First-principles data

DFT-r2SCAN run on orthorhombic CsRbVF5 (cesium rubidium vanadium fluoride) (Cmcm) (remark: another spin order may be lower) finished: magnetic moment = 2.0 μB per formula unit
r2SCAN+U run on triclinic GdCuW2O8 (gadolinium copper tungsten oxide) (P-1) (remark: the magnetic order is undecided) finished: total spin moment per formula unit = 7.00 μB
DFT-r2SCAN run on orthorhombic RbAg2F4 (rubidium silver fluoride) (Fddd) (remark: the magnetic order is undecided) finished: net magnetic moment = 0.00 μB per formula unit
DFT-PBE run on SmTaO4 (I41/amd) (remark: 4f moments left out) finished: magnetic moment = 0.00 μB/formula unit
DFT-PBEsol run on cubic Mn-In compound MnIn (Pm-3m) (remark: not the ground state) finished: net magnetic moment = 0.00 μB per formula unit
r2SCAN+rVV10 run on monoclinic CuNi2Se3 (copper nickel selenide) (P2_1/m) finished: total magnetic moment = 0.00 μB per formula unit
DFT-HSE06 run on hexagonal Na2Mg6C7O21 (P-62c) finished: total spin moment per formula unit = 0.00 μB
DFT-r2SCAN run on orthorhombic CaN6 (Fddd) finished: total magnetic moment = 0.00 μB per formula unit